First-principles data

monoclinic Sc4HfTiIr6 in C2/m, -0.5% (100) biaxial strain; HSE06 hybrid DFT; volume per atom 16.3 Å^3/atom
hexagonal Mg7Zn in P-6m2; PET-MAD-S 1.6 (machine-learned potential); volume per atom 21.3 Å^3/atom
orthorhombic Na3SbS2Se2 in Fmm2; r2SCAN+rVV10; volume per atom 24.3 Å^3/atom
monoclinic Ag3BiSe4 in P2/c; r2SCAN+rVV10; volume per atom 23.9 Å^3/atom
monoclinic Cu4AlGa2BS8 in C2, -0.5% (001) biaxial strain; HSE06 hybrid DFT; volume per atom 17.5 Å^3/atom
Rh2AuSn4 in R-3m; r2SCAN meta-GGA; volume per atom 21.0 Å^3/atom
hexagonal Hf4Al3 in P6/mmm; TM; volume per atom 18.7 Å^3/atom
orthorhombic Y12Ni5Zn in Immm; r2SCAN meta-GGA; volume per atom 24.4 Å^3/atom